Computed values

## Ca₂Ta₂O₇ (110)/InAs (110) heterojunction
r2SCAN+rVV10 with HSE06 band edges results
ΔE_v (Ca₂Ta₂O₇ relative to InAs): -2.35 eV
ΔE_c (Ca₂Ta₂O₇ relative to InAs): 1.07 eV

## SiS₂ (010)/Si (110) heterojunction, lattice match 3
r2SCAN+rVV10 with HSE06 band edges results
ΔE_v (SiS₂ relative to Si): -1.87 eV
ΔE_c (SiS₂ relative to Si): 0.895 eV

## C2/m ZnV2O6(201) on Fd-3m C(100)
r2SCAN+rVV10 with HSE06 band edges results
ΔE_v (ZnV₂O₆ relative to C): -0.785 eV
ΔE_c (ZnV₂O₆ relative to C): -2.51 eV

## Fd-3m Gd2Sn2O7(110) on Cmc21 Gd3GaO6(110)
r2SCAN+rVV10 with HSE06 band edges results
remark: 4f levels left out
ΔE_v (Gd₂Sn₂O₇ relative to Gd₃GaO₆): -0.788 eV
ΔE_c (Gd₂Sn₂O₇ relative to Gd₃GaO₆): -1.56 eV

## P63/mmc WSe2(0001) on R-3m Sr3V2O8(0001)
r2SCAN+rVV10 with HSE06 band edges results
ΔE_v (WSe₂ relative to Sr₃V₂O₈): 0.81 eV
ΔE_c (WSe₂ relative to Sr₃V₂O₈): -3.01 eV

## CaCN₂ (01-12)/cubic GaN (110) heterojunction
r2SCAN+rVV10 with HSE06 band edges results
ΔE_v (CaCN₂ relative to GaN): -0.59 eV
ΔE_c (CaCN₂ relative to GaN): 1.26 eV

## AlGaN₂ (010) [wurtzite (10-10)]/SnO₂ (110) heterojunction
r2SCAN+rVV10 with HSE06 band edges results
ΔE_v (AlGaN₂ relative to SnO₂): 1.26 eV
ΔE_c (AlGaN₂ relative to SnO₂): 2.79 eV

## Fm-3m LiI(111) on P63/mmc Li3P(0001)
r2SCAN+rVV10 with HSE06 band edges results
ΔE_v (LiI relative to Li₃P): -2.59 eV
ΔE_c (LiI relative to Li₃P): 1.09 eV

## MgAl₂O₄ (100)/Ag₂ZnSnS₄ (001) heterojunction
r2SCAN+rVV10 with HSE06 band edges results
ΔE_v (MgAl₂O₄ relative to Ag₂ZnSnS₄): -3.39 eV
ΔE_c (MgAl₂O₄ relative to Ag₂ZnSnS₄): 2.56 eV

## CdSnP₂ (110)/CuGaTe₂ (110) heterojunction
HSE06 results
remark: not checked against measurements
ΔE_v (CdSnP₂ relative to CuGaTe₂): -0.62 eV
ΔE_c (CdSnP₂ relative to CuGaTe₂): -0.62 eV

## CaF₂ (110)/GaAs (100) heterojunction, lattice match 4
r2SCAN+rVV10 with HSE06 band edges results
ΔE_v (CaF₂ relative to GaAs): -6.01 eV
ΔE_c (CaF₂ relative to GaAs): 2.17 eV

## ZnTe (110)/Ta₃N₅ (001) heterojunction
r2SCAN+rVV10 with HSE06 band edges results
ΔE_v (ZnTe relative to Ta₃N₅): 0.25 eV
ΔE_c (ZnTe relative to Ta₃N₅): 0.05 eV